| Crystal | Case | Functional | Binding energy of a single interstitial Pd atom [eV] | Volume occupied by a single inserted Pd atom [Å³] | M_tot(host cell + one Pd atom) − M_tot(host cell) [μB] |
|---|---|---|---|---|---|
| wadsleyite (Mg2SiO4) | Pd interstitial defect (Pd_i) | r2SCAN | -6.53 | 21.6 | 0.00 |